Simulation summary

| Crystal | Space group | Case | Theory | Result |
|---|---|---|---|---|
| stannite-type Cu2HgSnSe4 | - | - | r2SCAN | density of states at the Fermi energy including spin-orbit interaction 0.003 per eV per atom |
| BaVO2(PO4) | P21/c | holes | HSE06 + spin-orbit coupling | thermopower S with 1e+18 carriers/cm³ at 300 K 655 μV K⁻¹; thermopower S with 1e+19 carriers/cm³ at 300 K 457 μV K⁻¹; thermopower S with 1e+20 carriers/cm³ at 300 K 262 μV K⁻¹; thermopower S with 1e+21 carriers/cm³ at 300 K 91 μV K⁻¹ |
| Ru2CrSi | Fm-3m | - | r2SCAN | convex hull distance ΔE_hull 0.0 meV per atom; cohesive energy 5.71 eV/atom; volumetric mass density 9.23 g/cc |
| NbRhPd2 | I4/mmm | - | r2SCAN | Fermi-level density of states 0.46 per eV per atom |
| A15 Mo3Os | - | - | r2SCAN | phonon energy at 50% accumulation of the 77 K electrical resistivity 12 meV |
| zinc-blende MnTe(110) | - | - | r2SCAN+rVV10 | surface formation energy 0.51 J/m^2 |
| BaZnAs2O7 | P21/c | - | r2SCAN | enthalpy of formation -1.90 eV/atom |
| CaNiCN | P4/nmm | - | r2SCAN | Drude plasma frequency 3.14 eV; root mean square (RMS) electron velocity on the Fermi surface 3.61 ×10⁵ m/s; ρ_0 × λ 19.1 ×10⁻¹⁶ Ω m²; lowest free-carrier plasma energy 2.60 eV; largest intraband plasma frequency 3.38 eV; resistivity–mean free path product along the best axis 17.3 ×10⁻¹⁶ Ω m² |